DFT results

| crystal | space group | method | result |
|---|---|---|---|
| Ba6ZnCo5Si6O24 | P1 | r2SCAN+U shifted to the HSE06 gap | refractive index at long wavelengths 1.73; electronic permittivity 3.01; refractive index at 589 nm 1.76; birefringence at long wavelengths 0.012; birefringence at 589 nm 0.013; Abbe number 46 |
| CuBSeS | I2_12_12_1 | r2SCAN shifted to the HSE06 gap | refractive index at long wavelengths 2.77; electronic permittivity 7.66; refractive index at 589 nm 2.95; birefringence at long wavelengths 0.056; birefringence at 589 nm 0.071; onset of direct absorption at 1 per μm 3.12 eV |